First-principles data

At the r²SCAN+rVV10 level, rhombohedral Cl12Cs3Ge3In (R3m) shows a cell volume (hexagonal axes, Z = 3) of 1803 Å³ and a volume per atom of 31.63 Å³.